Computed values

* GaRe/a-Al2O3 interface: r2SCAN (remark: a learned potential made the glass; this method failed a lab check: effective work function on HfO₂) metal gate effective work function 4.068 eV
* largely disordered MgZn/a-Al2O3 interface: r2SCAN (remark: a learned potential made the glass; this method failed its lab check) metal gate effective work function 3.460 eV
* Au3Hf/a-HfO2 interface: r2SCAN (remark: a learned potential made the glass; this method failed a lab check: effective work function on HfO₂) metal gate effective work function 3.86 eV
* crystalline Zr3MoN4/a-ZrO2 interface, with 4.5 O/nm² at the interface: r2SCAN (remark: a learned potential made the glass; this method failed its lab check) metal gate effective work function 4.204 eV
* crystalline MoTa/a-HfSiO4 interface, with 2 O/nm² at the interface: r2SCAN (remark: a learned potential made the glass; this method failed its lab check) metal gate effective work function 4.392 eV
* crystalline Ru/a-Al2O3 interface, with 7 O/nm² at the interface: r2SCAN (remark: a learned potential made the glass; this method failed its lab check) metal gate effective work function 5.984 eV
* crystalline NbZrN2/a-Al2O3 interface, with 2 O/nm² at the interface: r2SCAN (remark: a learned potential made the glass; this method failed its lab check) metal gate effective work function 4.382 eV
* AuMo/a-Al2O3 interface: r2SCAN (remark: a learned potential made the glass; this method failed a lab check: effective work function on HfO₂) metal gate effective work function 4.46 eV
* Ga3Ir/a-HfSiO4 interface: r2SCAN (remark: a learned potential made the glass; this method failed a lab check: effective work function on HfO₂) metal gate effective work function 4.264 eV
* Ru3In/a-SiO2 interface: r2SCAN (remark: a learned potential made the glass) metal gate effective work function 4.188 eV, work function of the separated electrode 4.287 eV, work of adhesion Wad for rigid separation 0.341 J/m2
* Ni3Ta on amorphous SiO2: r2SCAN (remark: a learned potential made the glass) metal gate effective work function 4.322 eV, work function of the separated electrode 4.468 eV, work of adhesion Wad for rigid separation 0.911 J/m2
* crystalline HfAlC2/a-ZrO2 interface, with 2 O/nm² at the interface: r2SCAN (remark: a learned potential made the glass; this method failed its lab check) metal gate effective work function 3.506 eV
* OsZr/a-HfSiO4 interface: r2SCAN (remark: a learned potential made the glass; this method failed a lab check: effective work function on HfO₂) metal gate effective work function 3.89 eV
* AlNi/a-HfO2 interface: r2SCAN (remark: a learned potential made the glass; this method failed a lab check: effective work function on HfO₂) metal gate effective work function 3.80 eV
* La3Au on amorphous HfO2: r2SCAN (remark: a learned potential made the glass; this method failed a lab check: effective work function on HfO₂) metal gate effective work function 3.26 eV
* crystalline Hf3WN4/a-ZrO2 interface, with 2 O/nm² at the interface: r2SCAN (remark: a learned potential made the glass; this method failed its lab check) metal gate effective work function 3.587 eV
* Ti3Al/a-Al2O3 interface: r2SCAN (remark: a learned potential made the glass; this method failed a lab check: effective work function on HfO₂) metal gate effective work function 3.768 eV
* Al3Be/a-SiO2 interface: r2SCAN (remark: a learned potential made the glass) metal gate effective work function 3.847 eV, work function of the separated electrode 4.125 eV, work of adhesion Wad for rigid separation 0.890 J/m2
* Sr3La/a-Al2O3 interface: r2SCAN (remark: a learned potential made the glass; this method failed a lab check: effective work function on HfO₂) metal gate effective work function 3.352 eV
* CoNb/a-Al2O3 interface: r2SCAN (remark: a learned potential made the glass; this method failed a lab check: effective work function on HfO₂) metal gate effective work function 3.88 eV
* crystalline Os3Ni/a-HfO2 interface, with 2 O/nm² at the interface: r2SCAN (remark: a learned potential made the glass; this method failed its lab check) metal gate effective work function 4.997 eV
* crystalline ZrN/a-HfO2 interface, with 2 O/nm² at the interface: r2SCAN (remark: a learned potential made the glass; this method failed its lab check) metal gate effective work function 4.011 eV
* largely disordered Tl3Zr/a-Al2O3 interface: r2SCAN (remark: a learned potential made the glass; this method failed its lab check) metal gate effective work function 3.925 eV
* crystalline Nb3MoC4 on amorphous Al2O3 with 7 O/nm² between them: r2SCAN (remark: a learned potential made the glass; this method failed its lab check) metal gate effective work function 4.810 eV